DFT results

formula	symmetry	functional	result
samarium dysprosium bromide SmDyBr3	C2/m, monoclinic	r²SCAN+rVV10	electron DOS effective mass 4.3 m_0; conduction band effective density of states Nc at 300 K 2.2e+20 cm^-3; energy difference between the first and second conduction bands 0.01 eV; effective mass of a hole (m*h) 2.9 m_0; hole density-of-states effective mass 6.3 m_0; effective DOS Nv (T = 300 K) 3.9e+20 cm^-3
Ta2TeO8	C2/m, monoclinic	r2SCAN	electron DOS effective mass 0.97 m_0; conduction band effective density of states Nc at 300 K 2.4e+19 cm^-3; energy difference between the first and second conduction bands 2.08 eV; effective mass of a hole (m*h) 4.4 m_0; hole density-of-states effective mass 7.5 m_0; effective DOS Nv (T = 300 K) 5.1e+20 cm^-3
CsFe2P5O16	Pc	r²SCAN+U	electron DOS effective mass 28 m_0; conduction band effective density of states Nc at 300 K 3.6e+21 cm^-3; energy separation to the next conduction band of the same spin 0.01 eV; effective mass of a hole (m*h) 33 m_0; hole density-of-states effective mass 14 m_0; effective DOS Nv (T = 300 K) 1.3e+21 cm^-3
V3O4F2	Pc, monoclinic	r²SCAN+U	electron DOS effective mass 3.7 m_0; conduction band effective density of states Nc at 300 K 1.8e+20 cm^-3; energy separation to the next conduction band of the same spin 0.06 eV; energy of the opposite-spin conduction band minimum above the CBM 1.36 eV; effective mass of a hole (m*h) 7.8 m_0; hole density-of-states effective mass 5.4 m_0
calcium magnesium fluoride Ca4MgF10	I4/m, tetragonal	r2SCAN	electron DOS effective mass 0.57 m_0; conduction band effective density of states Nc at 300 K 1.1e+19 cm^-3; energy difference between the first and second conduction bands 1.18 eV; effective mass of a hole (m*h) 2.4 m_0; hole density-of-states effective mass 7.4 m_0; effective DOS Nv (T = 300 K) 5.1e+20 cm^-3
cesium tantalum oxide Cs8Ta6O19	I4/m, tetragonal	r2SCAN	electron DOS effective mass 0.76 m_0; conduction band effective density of states Nc at 300 K 1.7e+19 cm^-3; energy difference between the first and second conduction bands 0.45 eV; hole density-of-states effective mass 27 m_0; effective DOS Nv (T = 300 K) 3.5e+21 cm^-3; VB1–VB2 splitting 0.00 eV
NbBi4O8Br	Pbcn, orthorhombic	r2SCAN	electron DOS effective mass 0.69 m_0; conduction band effective density of states Nc at 300 K 1.5e+19 cm^-3; energy difference between the first and second conduction bands 0.00 eV; effective mass of a hole (m*h) 4.7 m_0; hole density-of-states effective mass 7.0 m_0; effective DOS Nv (T = 300 K) 4.6e+20 cm^-3
cesium sodium vanadium chloride CsNaV2Cl8	R-3, rhombohedral	r²SCAN+U+rVV10	electron DOS effective mass 10 m_0; conduction band effective density of states Nc at 300 K 8.5e+20 cm^-3; energy separation to the next conduction band of the same spin 0.00 eV; energy of the opposite-spin conduction band minimum above the CBM 0.87 eV; effective mass of a hole (m*h) 14 m_0; hole density-of-states effective mass 11 m_0